{"formula": "Pt₂AuBi₄", "sg": "Fd3̄m, cubic", "xc": "r2SCAN+rVV10", "unscreened plasma energy of free electrons [eV]": 3.43, "lowest plasmon [eV]": 10.59, "sunlight absorbed by an opaque piece [%]": 42, "daylight through a 10 nm film [%]": 16, "mean interband ε2 from 800 to 2500 nm": 33}
{"formula": "HfPt3S8", "sg": "P-3m1", "case": "on the lattice of TiPt3S8", "xc": "rVV10", "lowest optical phonon at the zone centre (negative if imaginary) [cm⁻¹]": 24.76}
{"formula": "Zr3In", "sg": "P63/mmc", "xc": "DFT (r2SCAN)", "formation energy [eV per atom]": -0.28}
{"formula": "AgMg₂AlSe₄", "sg": "I4̄2m, tetragonal", "xc": "r2SCAN+rVV10 and r2SCAN", "remark": "signs depend on the cell's orientation", "piezoelectric strain coefficient (d14) [pC/N]": -9.9, "piezoelectric strain coefficient (d36) [pC/N]": -7.0}
{"formula": "CuNiTeO₆", "sg": "P4₂nm, tetragonal", "xc": "r2SCAN+U", "mean Bader basin volume (Cu) [Å³]": 7.6, "mean Bader basin volume (Ni) [Å³]": 7.4, "mean Bader basin volume (Te) [Å³]": 8.7, "mean Bader basin volume (O) [Å³]": 11.3}
{"formula": "amorphous (Ta₂O₅)₀.₈₁₈(PbO)₀.₁₈₂", "xc": "r2SCAN+rVV10", "remark": "a learned potential made the glass", "electronic dielectric constant": 4.33, "static dielectric constant": 21.3}
{"formula": "K₂AgFeCl₆", "sg": "P2₁/c, monoclinic", "xc": "r2SCAN+U+rVV10 shifted to the HSE06 gap", "refractive index at 589 nm (along a)": 2.25, "refractive index at 589 nm (along b)": 2.28, "refractive index at 589 nm (perpendicular to the ab plane)": 2.31}
{"formula": "Tl2HgTcCl8", "sg": "P-1", "xc": "r2SCAN+rVV10", "hole mass (along [1−10]) [m_e]": 1.4, "hole mass (at 7° from [111]) [m_e]": 26}
{"formula": "TmMo₆Se₈", "sg": "R3̄, rhombohedral", "xc": "DFT (r2SCAN)", "shear modulus [GPa]": 38.5, "Young's modulus [GPa]": 99.9, "Poisson ratio": 0.30, "density [g/cm³]": 7.47, "hydrostatic bulk modulus [GPa]": 77.9, "universal anisotropy index": 1.4}
{"formula": "Sr₂CoRuO₆", "sg": "C2/m, monoclinic", "xc": "r2SCAN+U", "hole mass (along a) [m_e]": 1.5, "hole mass (along b) [m_e]": 1.5, "hole mass (normal to the ab plane) [m_e]": 39}
{"formula": "Sc4CS3", "sg": "I4/mmm", "case": "(100) surface, 7.6 Å film", "xc": "r2SCAN+D3(BJ)", "work function [eV]": 2.81}
{"formula": "LaPd3Al5", "sg": "Cmcm", "xc": "DFT (r2SCAN)", "electrons per atom (filled shells, Al 3p)": 2.2, "band centre from the Fermi level (filled shells, Al 3p) [eV]": -3.44}
{"formula": "FeB₂", "sg": "Pmmn, orthorhombic", "xc": "DFT (r2SCAN)", "bulk modulus [GPa]": 278}
{"formula": "amorphous Fe₆₆Ga₈B₂₆", "xc": "DFT (r2SCAN)", "remark": "a learned potential made the glass", "density [g/cm³]": 7.26}
{"formula": "KCu₃O₄", "sg": "P4/mmm, tetragonal", "xc": "r2SCAN+U+rVV10", "calculated least direct gap [eV]": 1.39}
{"formula": "RhZn13", "sg": "C2/m", "xc": "DFT (r2SCAN)", "elastic constant (C46) [GPa]": -1.6}
{"formula": "BaSeWO₆", "sg": "P3, trigonal", "xc": "DFT-PBEsol", "remark": "doubtful", "mean electron effective mass [electron masses]": 2.66}
{"formula": "CaFeCuC", "sg": "P4/nmm, tetragonal", "xc": "DFT (r2SCAN)", "colour CIELAB (L*)": 74, "colour CIELAB (a*)": 2, "colour CIELAB (b*)": 1, "colour CIELAB (C*)": 2}
{"formula": "I4/mmm K2HgO2(001) on P-43m Cu3VSe4(100)", "xc": "r2SCAN+rVV10 with HSE06 band edges", "valence offset (film less substrate) [eV]": -0.47, "conduction offset (film less substrate) [eV]": 1.12}
{"formula": "La₃Y₂Sn₃", "sg": "P6₃/mcm, hexagonal", "xc": "DFT (r2SCAN)", "plasma frequency [eV]": 1.66, "rms Fermi velocity [×10⁵ m/s]": 2.54, "resistivity times mean free path [×10⁻¹⁶ Ω m²]": 49.4, "lowest plasma frequency [eV]": 1.47, "highest plasma frequency [eV]": 1.99, "resistivity times mean free path along best axis [×10⁻¹⁶ Ω m²]": 38.0}
{"formula": "Ca₂Pd₂Zn", "sg": "C2/m, monoclinic", "xc": "TASK", "density of states within about 0.4 eV of the Fermi level [states/eV per atom]": 0.365}
{"formula": "Na₂HfCl₂Br₄", "sg": "C2/m, monoclinic", "xc": "DFT (r2SCAN)", "static dielectric constant": 7.0}
{"formula": "LiHf₂Cl₆", "sg": "P3̄1m, trigonal", "case": "under 0.5 GPa", "xc": "BLYP", "density of states within about 0.2 eV of the Fermi level [states/eV per atom]": 0.899}
{"formula": "CaSn₂F₆", "sg": "P1̄, triclinic", "xc": "r2SCAN+rVV10 and r2SCAN", "strongest Raman line [cm-1]": 100, "strongest Raman line percent of area": 14, "strongest Raman line efficiency [×10⁻⁹ per cm per sr]": 58, "total Raman efficiency [×10⁻⁹ per cm per sr]": 410, "mean electronic permittivity": 3.08}